DFT results

Formula & Symmetry & Case & Theory & Magnetization M [μB/atom] \\
\hline
CsLiZrF6 & P312 & - & r2SCAN & 0.0 \\
tetragonal Ir$_2$AgNi & P4/mmm & with the lattice vectors of NiAgCu$_2$ & r2SCAN & 0.0 \\